Computed values

* CuGeSiP3 (Cm): DFT-HSE06 conventional cell volume 223.0 Å³, number of formula units Z 2, volume per atom 18.58 Å³
* Hf3YN3 (P6/mmm): DFT-r2SCAN conventional cell volume 232.7 Å³, number of formula units Z 2, volume per atom 16.62 Å³
* Be2Os3V3 (R32): DFT-r2SCAN conventional cell volume (hexagonal axes, 24 atoms) 295.0 Å³
* AgPdBa2 (Fm-3m): DFT-r2SCAN conventional cell volume 497.0 Å³, number of formula units Z 4, volume per atom 31.06 Å³